C22H24O8 (P-1) by r2SCAN+rVV10 → energy above the convex hull 220 meV atom⁻¹, crystal binding energy relative to isolated atoms 4.90 eV/atom, density ρ 1.49 g/cc
orthorhombic AlAu3Pd3Ni (Ama2, #40) by SG4 (remark: doubtful) → density of states N(E) averaged over approximately EF ± 0.4 eV 0.512 states/eV per atom
hexagonal In3Pt2NiY3 (P-62m, #189) by r2SCAN meta-GGA → absorptive part of the interband relative permittivity at 0.5 eV 32, absorptive part of the interband relative permittivity at 0.75 eV 25, absorptive part of the interband relative permittivity at 1 eV 20, absorptive part of the interband relative permittivity at 1.25 eV 29, absorptive part of the interband relative permittivity at 1.5 eV 24, absorptive part of the interband relative permittivity at 2 eV 20
ScW2Mn9 (C2) by r2SCAN meta-GGA → maximum sphere-projected spin moment 3.31 μB
cubic PbYb3O (Pm-3m, #221) by r2SCAN+SOC (remark: The undoped crystal's own electrons and holes change the coefficient by 10 μV/K or more up to 10²¹ per cm³ at 300 K, up to 10²¹ at 600 K and up to 10²¹ at 900 K, and the second set's often at heavier doping and lower temperature too. Those values, of which some even have their sign reversed, hang on the overlap, and on giving electrons and holes the same relaxation time. r2SCAN can close a real gap; The holes are so heavy that they may hop rather than move in bands, which the calculation assumes) → relaxation-time-normalized electrical conductivity of the undoped crystal at 300 K 23 ×10¹⁸ per Ω m s, relaxation-time-normalized electrical conductivity of the undoped crystal at 600 K 46 ×10¹⁸ per Ω m s, relaxation-time-normalized electrical conductivity of the undoped crystal at 900 K 75 ×10¹⁸ per Ω m s
C6H7BrO3 (P212121), Cl on O's site, site 4a at 0.18 0.53 0.74 by r2SCAN+rVV10 with HSE06 band edges → ε(+/0) − Ev 1.04 eV, Ec − ε(+/0) 4.33 eV, ε(0/-) − Ev 2.35 eV, Ec − ε(0/-) 3.01 eV
trigonal InCaGeH (P3m1, #156) by PET-MAD-S 1.6 (machine-learned potential) → wavenumber of the lowest-lying optical phonon at the Brillouin zone centre (negative if imaginary) 118.3 1/cm
Li3BO3 (P21/c), Si on B's site by DD-RSH-CAM → ε(+/-) − Ev 6.99 eV, Ec − ε(+/-) 3.02 eV
monoclinic BaTiS3 (barium titanium sulfide) (P2_1/m, #11) by r2SCAN+rVV10 → mean atoms-in-molecules (AIM) basin volume for Ba 26.5 Å3, mean atoms-in-molecules (AIM) basin volume for Ti 9.4 Å3, mean atoms-in-molecules (AIM) basin volume for S 28.4 Å3
orthorhombic ZnY6S4 (Cmcm, #63) by r2SCAN meta-GGA → nearest-neighbour Y–S distance 2.72 Å, nearest-neighbour Y–Zn distance 2.97 Å
rhombohedral Pt2PdSc4 (R-3m, #166) by r2SCAN meta-GGA → λ_dip (reflectance) 410 nm, reflectivity at the bottom of the spectral dip 29 %
CrB-type scandium monosilicide, Be_Si, 1 out of 14 by r2SCAN meta-GGA → ΔE_sub 1.2 eV
CuMgTiO4 (Imma) by r2SCAN+U → maximum atomic magnetic moment μ_max 0.70 μB, magnetization 0.00 T, lowest energy among non-FM spin configurations, referenced to FM -1 meV per magnetic atom
rhombohedral Zn8Cu6Ge (R-3, #148) by r2SCAN meta-GGA → nearest-neighbour Cu–Ge distance 2.43 Å, nearest-neighbour Cu–Zn distance 2.44 Å
trigonal Al8HfTi3 (P3m1, #156) by r2SCAN+SOC → volume per atom 16 Å³/atom
monoclinic Sn2Sr3Li4N6 (C2/m, #12) by HSE06 hybrid DFT → density ρ 4.701 g/cc, average nearest-neighbour interatomic distance 2.127 Å, cell length a 6.149 Å, lattice parameter b 10.83 Å, lattice parameter c 6.504 Å, conventional-cell β 93.53 deg